Calculated properties

InGaO2 in R-3m was studied in DFT (r2SCAN), where its absorption of a small sphere in water (400 to 700 nm) equals 11 μm²/μm³ and its absorption of a small sphere in water (700 to 1350 nm) equals 3.0 μm²/μm³.
Within PBEsol+U, rhombohedral BiFeO₃ in R3c is found to have a strongest infrared line of 258 cm-1, a strongest infrared line's intensity of 2067 km/mol, a total infrared intensity of 6228 km/mol and a highest polar longitudinal frequency of 575 cm-1.
triclinic KTi₂H₂F₁₁ in P-1 was studied in hybrid DFT (HSE06), where its calculated band gap equals 6.83 eV.
A defect pair of a substitutional silicon impurity at the indium site and an oxygen self-interstitial in bixbyite In₂O₃ in Ia-3 was studied in hybrid DFT (HSE06), where its transition level above valence band (+3/+2) equals 0.33 eV, its transition level below conduction band (+3/+2) equals 2.27 eV, its transition level above valence band (+2/+1) equals 0.65 eV, its transition level below conduction band (+2/+1) equals 1.95 eV, its transition level above valence band (+1/-1) equals 2.23 eV and its transition level below conduction band (+1/-1) equals 0.37 eV.
Within r²SCAN with HSE06 band edges, an oxygen self-interstitial in monoclinic AuSbO₃ in C2/m (atomic chemical potentials pinned by the products of host decomposition) (remark: further charges may be stable; The perfect crystal gains by a distortion that a defect or a carrier set off in another calculation, so it is probably unstable at 0 K, and these numbers are for the undistorted form) is found to have a formation energy with Fermi level at valence band top (charge 0) of 1.86 eV.
Within DFT (r2SCAN), TiMnIrZn in F-43m is found to have a reflectance (450 nm) of 49 %, a reflectance (550 nm) of 45 %, a reflectance (633 nm) of 45 % and a reflectance (650 nm) of 47 %.
Within r²SCAN+U, trigonal Ba₃MnSn₂O₉ in P-3m1 is found to have a hole mass (in the ab plane) of 2.2 m_e and a hole mass (along c) of 2.2 m_e.
Within r²SCAN shifted to the HSE06 gap + spin-orbit coupling, hexagonal Ca(SH)I in P6₃mc is found to have a refractive index at 589 nm (across c) of 1.95 and a refractive index at 589 nm (along c) of 1.94.
monoclinic Ba₂Cu₅F₁₄ in C2/c was studied in DFT (r2SCAN), where its energy above hull equals 0.0 meV/atom, its cohesive energy equals 4.23 eV/atom and its density equals 5.14 g/cm³.
Within r²SCAN+U, monoclinic AgCrO₂ in P2/c (for T = 600 K) is found to have a median free path (heat carriers) of 20 nm, a median speed (heat carriers) of 4.0 km/s and a median lifetime (heat carriers) of 4.8 ps.
Within DFT (r2SCAN), Ta2NbV in P4/mmm is found to have a resistivity times mean free path along worst axis of 10.1 ×10⁻¹⁶ Ω m².
Within DFT (r2SCAN), a dilute Mo dopant in body-centered cubic W (remark: it replaces W) is found to have a heat of solution from its element of 0.00 eV, a heat of solution at saturation of 0.01 eV, a change of volume of -0.2 Å³ per solute atom and a strongest binding with a neighbouring vacancy of 0.03 eV.
Within DFT (r2SCAN), an oxygen self-interstitial in tetragonal Ba₃SiO₅ in I4/mcm is found to have a binding energy of one added O atom of 0.09 eV, a volume that one added O atom takes up of 11.7 Å³ and a change of the cell's net moment with one O atom added of 0.00 μB.
Within r²SCAN+rVV10 shifted to the HSE06 gap, Cs2Sc2ZrSe6 in C2/m is found to have a refractive index at 589 nm (perpendicular to the ab plane) of 2.50, a refractive index at 589 nm (along b) of 2.94 and a refractive index at 589 nm (along a) of 2.94.
orthorhombic Cr₂RhIr in Pmm2 was studied in DFT (r2SCAN), where its nearest neighbours (Cr–Ir) equals 2.62 Å and its nearest neighbours (Cr–Rh) equals 2.62 Å.
orthorhombic Sr₂IrO₅(001) in Pnma (terminated by SrO over 2 O, from the bulk band edges) was studied in DFT (r2SCAN), where its surface ionization energy equals 3.77 eV.
triclinic Ag₃Br₅ in P-1 was studied in r²SCAN+rVV10, where its formation energy equals -0.28 eV/atom.
Within DFT (r2SCAN), TiTa6Rh in Amm2 is found to have an interband ε2 (0.5 eV) of 75, an interband ε2 (0.75 eV) of 51, an interband ε2 (1 eV) of 39, an interband ε2 (1.25 eV) of 35, an interband ε2 (1.5 eV) of 30 and an interband ε2 (2 eV) of 22.
monoclinic C₂H₆N₄NaO₄P in C2/c was studied in r²SCAN+rVV10, where its field gradient Vzz (P) equals -6.67 ×10²¹ V/m² and its field gradient's asymmetry (P) equals 0.40.
trigonal ZnBeTe₂ in P3m1 was studied in r²SCAN + spin-orbit coupling, where its valence spin splitting equals 0.00 meV and its conduction spin splitting equals 5 meV.
Within r²SCAN+rVV10 and HSE06, rhombohedral NbSeI in R3m is found to have a largest shear thickness coupling k2 of 0.1 %, a largest clamped film e31f of 0.03 C/m² and a largest harvesting figure of 0.01 GPa.
tetragonal HfNi₄As₂ in P4₂/mnm was studied in DFT (r2SCAN) (remark: metallic, and in good metals electrons carry most of the heat), where its electronic thermal conductivity by Wiedemann Franz at 300 K equals 15 W/(m K), its bulk over shear modulus equals 2.96, its longitudinal sound speed equals 5.20 km/s, its transverse sound speed equals 2.51 km/s, its mean sound speed equals 2.82 km/s, its Debye temperature equals 357 K and its minimum lattice thermal conductivity equals 1.0 W/(m K).
Within DFT (r2SCAN), the (100) surface of Ba2MgUO6 in Fm-3m (ending in MgUO4 over Ba2O2, from the bulk band edges) is found to have a surface electron affinity of 2.51 eV.
Within r²SCAN+rVV10, Cs2SnAs2 in Ibam is found to have a distance to the next valence band of 0.25 eV.